| Formula | Space group | Case | Functional | Remark | Result |
|---|---|---|---|---|---|
| Tb2Ru2O7 pyrochlore | - | neutral ruthenium monovacancy, Ru-rich conditions | r²SCAN | - | unrelaxed defect formation energy 6.81 eV |
| CrB-type YSi | - | neutral silicon monovacancy, Si-rich conditions | r²SCAN | - | unrelaxed defect formation energy 2.75 eV |
| 6H-perovskite Ba3ZnSb2O9 | - | neutral antimony monovacancy, Sb-rich conditions | r²SCAN | - | unrelaxed defect formation energy 12.18 eV; change in total magnetic moment 1 μ_B |
| monoclinic CuP2O6 | #15 | neutral oxygen monovacancy, at (0.22, 0.41, 0.83), Wyckoff 8f, μ_O at the O-rich limit | r²SCAN | - | unrelaxed defect formation energy 4.53 eV; change in total magnetic moment 0.0 μ_B |
| Ba3Sc(CO3)F7 | Cmcm | neutral Ba vacancy, site 4c at 0 0.09 0.25, Ba-rich | r²SCAN | - | unrelaxed defect formation energy 13.23 eV |
| infinite-layer CaCuO2 | - | neutral calcium monovacancy, Ca-rich conditions | r²SCAN | - | unrelaxed defect formation energy 8.71 eV; change in total magnetic moment 0.0 μ_B |
| thortveitite-type Sc2Ge2O7 | C2/m | neutral O vacancy, site 2c at 0 0 0.5, O-rich | r²SCAN | - | unrelaxed defect formation energy 4.59 eV; change in total magnetic moment 0.0 μ_B |
| α-cristobalite SiO2 | P41212 | neutral O vacancy, O-rich | r²SCAN | - | unrelaxed defect formation energy 6.77 eV; change in total magnetic moment 0.0 μ_B |
| CeMg2Si2-type BaPd2As2 | - | neutral barium monovacancy, Ba-rich conditions | r²SCAN | - | unrelaxed defect formation energy 4.44 eV; change in total magnetic moment 0.0 μ_B |
| cubic yttrium platinum antimonide YPtSb | #216 | neutral antimony monovacancy, Sb-rich conditions | r²SCAN | ends as Pt on Sb's site beside a vacancy of Pt | unrelaxed defect formation energy 4.67 eV; change in total magnetic moment 1 μ_B |
| BaNb2O6 | Pbam | neutral O vacancy, site 4h at 0.2 0.54 0.5, O-rich | r²SCAN | - | unrelaxed defect formation energy 5.86 eV; change in total magnetic moment 0.0 μ_B |
| cubic calcium platinum silicide CaPtSi | #198 | neutral platinum monovacancy, Pt-rich conditions | r²SCAN | - | unrelaxed defect formation energy 3.62 eV; change in total magnetic moment 0.0 μ_B |
| orthorhombic ordered Sc0.5Al0.5N | #26 | neutral aluminum monovacancy, Al-rich conditions | r²SCAN | - | unrelaxed defect formation energy 10.24 eV; change in total magnetic moment 1 μ_B |
| stannite Cu2HgGeS4 | #121 | neutral copper monovacancy, Cu-rich conditions | r²SCAN | - | unrelaxed defect formation energy 0.74 eV |
| tetragonal Cr-Au compound CrAu4 | #87 | neutral chromium monovacancy, Cr-rich conditions | r²SCAN | - | unrelaxed defect formation energy 0.89 eV; change in total magnetic moment 4.2 μ_B |
| orthorhombic europium magnesium silicide EuMgSi | #62 | neutral magnesium monovacancy, Mg-rich conditions | r²SCAN | - | unrelaxed defect formation energy 1.80 eV; change in total magnetic moment -1.9 μ_B |
| TiRu3O8 | Immm | neutral O vacancy, site 4g at 0 0.31 0, O-rich | r²SCAN | - | unrelaxed defect formation energy 4.09 eV; change in total magnetic moment 0.3 μ_B |
| monoclinic Mg2VO3(PO4) | #8 | neutral oxygen monovacancy, under O-rich growth conditions, 2a site at x = 0.52, y = 0, z = 0.53 | r²SCAN | - | unrelaxed defect formation energy 5.51 eV; change in total magnetic moment 0.0 μ_B |
| cubic ordered In0.75Ga1.25O3 | #230 | neutral gallium monovacancy, Wyckoff position 24d at (0.38, 0, 0.25), in the Ga-rich limit | r²SCAN | - | unrelaxed defect formation energy 9.76 eV; change in total magnetic moment 1 μ_B |
| orthorhombic calcium zirconium oxide Ca2ZrO4 | #55 | neutral calcium monovacancy, Ca-rich conditions | r²SCAN | - | unrelaxed defect formation energy 10.96 eV |
| 1T-VS2 | - | neutral sulfur monovacancy, S-rich conditions | r²SCAN+rVV10 | - | unrelaxed defect formation energy 2.33 eV; change in total magnetic moment 2.1 μ_B |
| grossite (CaAl4O7) | - | neutral calcium monovacancy, Ca-rich conditions | r²SCAN | - | unrelaxed defect formation energy 12.15 eV |
| tetragonal yttrium copper germanide YCu2Ge2 | #139 | neutral copper monovacancy, Cu-rich conditions | r²SCAN | - | unrelaxed defect formation energy 0.82 eV; change in total magnetic moment 0.0 μ_B |
| tetragonal hafnium titanium oxide Hf2TiO6 | #136 | neutral oxygen monovacancy, 4f site (0.3, 0.3, 0), under O-rich conditions | r²SCAN | - | unrelaxed defect formation energy 6.99 eV; change in total magnetic moment 2 μ_B |
| zinkosite (ZnSO4) | - | neutral oxygen monovacancy, Wyckoff position 8d at (0.12, 0.07, 0.33), in the O-rich limit | r²SCAN | - | unrelaxed defect formation energy 3.33 eV; change in total magnetic moment 0.0 μ_B |
| BaFe2OS2 | Pmmn | neutral Ba vacancy, Ba-rich | r²SCAN | - | unrelaxed defect formation energy 4.85 eV |
| PdAl2 | Fm-3m | neutral Pd vacancy, Pd-rich | r²SCAN | - | unrelaxed defect formation energy 3.07 eV; change in total magnetic moment 0.0 μ_B |
| orthorhombic yttrium germanide YGe3 | #63 | neutral yttrium monovacancy, Y-rich conditions | r²SCAN | - | unrelaxed defect formation energy 4.51 eV |
| orthorhombic titanium boride Ti3B4 | #71 | neutral boron monovacancy, 4i site at (0, 0, 0.44), B-rich conditions | r²SCAN | - | unrelaxed defect formation energy 4.00 eV; change in total magnetic moment 0.0 μ_B |
| filled Re3B-type V3PN | - | neutral vanadium monovacancy, at (0, 0.37, 0.05), Wyckoff 8f, μ_V at the V-rich limit | r²SCAN | - | unrelaxed defect formation energy 2.09 eV; change in total magnetic moment 0.0 μ_B |
| cubic scandium magnesium oxide Sc3MgO | #221 | neutral oxygen monovacancy, O-rich conditions | r²SCAN | - | unrelaxed defect formation energy 7.21 eV; change in total magnetic moment 0.0 μ_B |
| monoclinic yttrium nitride Y6N5 | #12 | neutral yttrium monovacancy, 8j site at (0.24, 0.17, 0.25), Y-rich conditions | r²SCAN | - | unrelaxed defect formation energy 5.86 eV |